First-principles data

When potassium difluorodioxoiodate (KIO2F2) (No. 29) is calculated with DFT-r2SCAN, the unit cell volume is 419.3 Å³ and the number of atoms in the cell is 24.